According to r2SCAN meta-GGA, Rb₃RhH₆ (Fm3̄m) has a unit cell volume (Z = 4) of 657.4 Å³.
According to PBE+D3, wurtzite CdSe has a unit cell volume of 113.5 Å³ and a number of atoms in the cell of 4.
According to r2SCAN meta-GGA, MgZn₂Te₃ (P3m1) has a unit cell volume (6 atoms) of 181.5 Å³.
At the r2SCAN meta-GGA level, PdPt₃Cu₂Al₂ (Fmm2) shows a unit cell volume of 438.6 Å³, a number of formula units Z of 4 and a volume per atom of 13.71 Å³.
At the MACE-MPA-0 (machine-learned potential) level, Sc₆MnTeSe (P6̄2m) shows a unit cell volume of 377.0 Å³ and a number of formula units Z of 2.
According to PET-MAD-S 1.6 (machine-learned potential), Rb₂WClBr₅ (I4mm) has a unit cell volume of 560.8 Å³ and a number of atoms in the cell of 18.
According to r2SCAN+rVV10, LiH₅TeO₆ (P1) has a unit cell volume (13 atoms) of 113.1 Å³ and a volume per atom of 8.700 Å³.
At the SevenNet-0 (machine-learned potential) level, Y₃MnAl₃Ge₂ (P6̄2m) shows a unit cell volume (9 atoms) of 178.0 Å³ and a volume per atom of 19.78 Å³.
At the rigid-ion Morse (force field) level, Ca₂ZrTiO₆ (P4/mmm) shows a unit cell volume of 127.2 Å³ and a number of formula units Z of 1.
According to GGA-PBE, Cu₂ScGaO₄ (P3̄m1) has a unit cell volume of 97.72 Å³, a number of atoms in the cell of 8 and a volume per atom of 12.21 Å³.
At the PET-OMat-S (machine-learned potential) level, CoNi₂Si₆ (Immm) shows a unit cell volume (Z = 2) of 234.8 Å³.
At the GGA-PBEsol level, NaAlO₂ (P4₁2₁2) shows a unit cell volume of 201.0 Å³ and a number of atoms in the cell of 16.
According to PET-MAD-S 1.6 (machine-learned potential), Al4P2AsSb (Pmm2) has a unit cell volume of 185.4 Å³ and a number of atoms in the cell of 8.
At the GGA-PBEsol level, Hf₂SnO (Fdd2) shows a unit cell volume of 570.1 Å³ and a number of atoms in the cell of 32.
At the r2SCAN meta-GGA level, Th₂CoC (Cmcm) shows a unit cell volume (Z = 4) of 316.2 Å³.
At the PET-OMat-S (machine-learned potential) level, CaCu5-type LaCo5 (P6/mmm) shows a unit cell volume of 86.89 Å³ and a number of formula units Z of 1.
According to r2SCAN meta-GGA, Ca₃WO₆ (R3̄) has a unit cell volume (hexagonal axes, 60 atoms) of 831.6 Å³ and a volume per atom of 13.86 Å³.
According to r2SCAN meta-GGA, Zr2TiAl3 (R-3m) has a unit cell volume (hexagonal axes, Z = 3) of 330.7 Å³ and a volume per atom of 18.37 Å³.
At the GGA-PBEsol level, B2 MgDy shows a unit cell volume of 53.62 Å³ and a number of formula units Z of 1.
According to r2SCAN meta-GGA, alpha-ThSi₂ has a unit cell volume of 246.2 Å³ and a number of atoms in the cell of 12.
According to GGA-PBEsol, TiMoCN (P3m1) has a unit cell volume (Z = 1) of 40.29 Å³.
According to HSE06 hybrid DFT, NiPdSi₄ (P4/mmm) has a unit cell volume (6 atoms) of 86.19 Å³.
At the PET-MAD-S 1.6 (machine-learned potential) level, BaLaAuS2Se (Cmcm) shows a unit cell volume (24 atoms) of 659.4 Å³.
At the r2SCAN+rVV10 level, Fe₄Pt₃Pd₂ (C2/m) shows a unit cell volume (18 atoms) of 249.8 Å³.